DFT results

r2SCAN meta-GGA run on ScAuIn in P-62c finished: unscreened Drude plasma frequency ħω_p = 1.69 eV, unscreened plasma energy (minimum over polarisation directions) = 1.07 eV, lowest plasmon energy = 11.77 eV, percentage of solar radiation absorbed by an opaque slab = 43 %, daylight transmission at 10 nm thickness = 21 %, spectral width of the indefinite-permittivity range = 0.00 eV
r2SCAN meta-GGA run on Cu2O7Sr3 in I4/mmm finished: unscreened Drude plasma frequency ħω_p = 3.54 eV, unscreened plasma energy (minimum over polarisation directions) = 0.93 eV, lowest plasmon energy = 3.78 eV, above-plasmon transparency window width = 3.12 eV, −Re(ε)/Im(ε) at a wavelength of 633 nm = 0.49, percentage of solar radiation absorbed by an opaque slab = 46 %
r²SCAN+rVV10 run on P3STe3Y8 in R-3m finished: unscreened Drude plasma frequency ħω_p = 2.40 eV, unscreened plasma energy (minimum over polarisation directions) = 1.55 eV, lowest plasmon energy = 16.17 eV, percentage of solar radiation absorbed by an opaque slab = 58 %, daylight transmission at 10 nm thickness = 53 %, spectral width of the indefinite-permittivity range = 0.00 eV
r²SCAN+rVV10 run on La3NSi in P4/mbm finished: unscreened Drude plasma frequency ħω_p = 3.16 eV, unscreened plasma energy (minimum over polarisation directions) = 2.98 eV, lowest plasmon energy = 11.80 eV, percentage of solar radiation absorbed by an opaque slab = 52 %, daylight transmission at 10 nm thickness = 30 %, spectral width of the indefinite-permittivity range = 0.00 eV
r²SCAN+rVV10 run on AuPoRb3 in P6_3/m finished: unscreened Drude plasma frequency ħω_p = 2.31 eV, unscreened plasma energy (minimum over polarisation directions) = 0.75 eV, lowest plasmon energy = 1.92 eV, above-plasmon transparency window width = 0.86 eV, percentage of solar radiation absorbed by an opaque slab = 70 %, daylight transmission at 10 nm thickness = 87 %
r2SCAN meta-GGA run on Al2Pd8Zr in C2/m finished: unscreened Drude plasma frequency ħω_p = 3.74 eV, unscreened plasma energy (minimum over polarisation directions) = 3.35 eV, percentage of solar radiation absorbed by an opaque slab = 40 %, daylight transmission at 10 nm thickness = 22 %, spectral width of the indefinite-permittivity range = 0.00 eV, ⟨ε_2^inter⟩ (800–2500 nm) = 41
r2SCAN meta-GGA run on Ge3IrLa2 in Pmm2 finished: unscreened Drude plasma frequency ħω_p = 2.51 eV, unscreened plasma energy (minimum over polarisation directions) = 1.89 eV, lowest plasmon energy = 13.84 eV, percentage of solar radiation absorbed by an opaque slab = 48 %, daylight transmission at 10 nm thickness = 25 %, spectral width of the indefinite-permittivity range = 0.00 eV
r2SCAN meta-GGA run on Ni4Pt5Zn in P4/mmm finished: unscreened Drude plasma frequency ħω_p = 6.19 eV, unscreened plasma energy (minimum over polarisation directions) = 5.16 eV, −Re(ε)/Im(ε) at a wavelength of 633 nm = 0.53, percentage of solar radiation absorbed by an opaque slab = 29 %, daylight transmission at 10 nm thickness = 20 %, spectral width of the indefinite-permittivity range = 0.00 eV
r2SCAN meta-GGA run on HfIrRhZn in F-43m finished: unscreened Drude plasma frequency ħω_p = 2.75 eV, lowest plasmon energy = 15.06 eV, −Re(ε)/Im(ε) at a wavelength of 633 nm = 0.32, percentage of solar radiation absorbed by an opaque slab = 43 %, daylight transmission at 10 nm thickness = 33 %, ⟨ε_2^inter⟩ (800–2500 nm) = 48
r2SCAN meta-GGA run on IrSi2Zr2 in C2/m finished: unscreened Drude plasma frequency ħω_p = 2.84 eV, unscreened plasma energy (minimum over polarisation directions) = 2.40 eV, lowest plasmon energy = 19.13 eV, percentage of solar radiation absorbed by an opaque slab = 49 %, daylight transmission at 10 nm thickness = 23 %, spectral width of the indefinite-permittivity range = 0.00 eV
r2SCAN meta-GGA run on Al4PdRu3 in Pmmm finished: unscreened Drude plasma frequency ħω_p = 5.28 eV, unscreened plasma energy (minimum over polarisation directions) = 4.83 eV, percentage of solar radiation absorbed by an opaque slab = 44 %, daylight transmission at 10 nm thickness = 33 %, ⟨ε_2^inter⟩ (800–2500 nm) = 22
r2SCAN meta-GGA run on NbNi6Cu in P-6m2 finished: unscreened Drude plasma frequency ħω_p = 2.49 eV, lowest plasmon energy = 14.64 eV, −Re(ε)/Im(ε) at a wavelength of 633 nm = 0.03, percentage of solar radiation absorbed by an opaque slab = 35 %, daylight transmission at 10 nm thickness = 15 %, spectral width of the indefinite-permittivity range = 0.00 eV
r2SCAN meta-GGA run on Cu4Ge4Y3 in Immm finished: unscreened Drude plasma frequency ħω_p = 3.62 eV, unscreened plasma energy (minimum over polarisation directions) = 2.91 eV, lowest plasmon energy = 15.24 eV, percentage of solar radiation absorbed by an opaque slab = 48 %, daylight transmission at 10 nm thickness = 40 %, spectral width of the indefinite-permittivity range = 0.00 eV
r2SCAN meta-GGA run on Er2Ge5Ru3 in Ibam finished: unscreened Drude plasma frequency ħω_p = 1.59 eV, unscreened plasma energy (minimum over polarisation directions) = 0.84 eV, lowest plasmon energy = 18.65 eV, percentage of solar radiation absorbed by an opaque slab = 53 %, daylight transmission at 10 nm thickness = 26 %, spectral width of the indefinite-permittivity range = 0.00 eV
r2SCAN meta-GGA run on Al2LaSc in P4/mmm finished: unscreened Drude plasma frequency ħω_p = 3.80 eV, unscreened plasma energy (minimum over polarisation directions) = 3.38 eV, lowest plasmon energy = 12.90 eV, −Re(ε)/Im(ε) at a wavelength of 633 nm = 0.17, percentage of solar radiation absorbed by an opaque slab = 40 %, daylight transmission at 10 nm thickness = 20 %
r2SCAN meta-GGA run on LiNb4O6 in Pmmm finished: unscreened Drude plasma frequency ħω_p = 3.31 eV, unscreened plasma energy (minimum over polarisation directions) = 3.20 eV, lowest plasmon energy = 12.92 eV, percentage of solar radiation absorbed by an opaque slab = 60 %, daylight transmission at 10 nm thickness = 36 %, spectral width of the indefinite-permittivity range = 0.00 eV